First-principles data

- NiFeTaTi (F-43m, #216): r2SCAN+rVV10 (remark: doubtful) volume of the unit cell (16 atoms) 220.5 Å³, volume per atom 13.78 Å³